Computed values

## HgVAsO6 (P312)
DFT (r2SCAN) results
energy above the convex hull: 64 meV per atom
energy of cohesion: 4.31 eV per atom
density: 6.73 g/cm³
formation energy E_f calculated with spin–orbit coupling (SOC): -1.524 eV per atom